Calculated properties

HSEsol run on hexagonal LaZnSi in P-6m2 finished: cell volume (3 atoms) = 66.24 Å³, volume per atom = 22.08 Å³
optB88-vdW+U run on tetragonal K2NaVO8 in I-42m finished: cell volume = 319.7 Å³, number of formula units Z = 2
r2SCAN+rVV10 run on Li2SnSiS4 in I-42m finished: cell volume (16 atoms) = 313.6 Å³
HSE06 run on rhombohedral ordered Mg0.5Zn0.5TiO3 in R3 finished: cell volume (hexagonal axes, 30 atoms) = 307.9 Å³, volume per atom = 10.26 Å³
r2SCAN+rVV10 run on KTiO2F perovskite in P4/mmm finished: cell volume (Z = 1) = 60.35 Å³
r2SCAN+rVV10 run on Zr2Fe3W in R-3m finished: cell volume (hexagonal axes, 18 atoms) = 281.5 Å³, volume per atom = 15.64 Å³
SevenNet-l3i5 (machine-learned potential) run on monoclinic Pb2Mg2As2O8ClF in C2 finished: cell volume (Z = 2) = 481.3 Å³, volume per atom = 15.04 Å³
PBE run on LuAlTa2O8 in P2 finished: cell volume = 138.3 Å³, number of atoms in the cell = 12, volume per atom = 11.52 Å³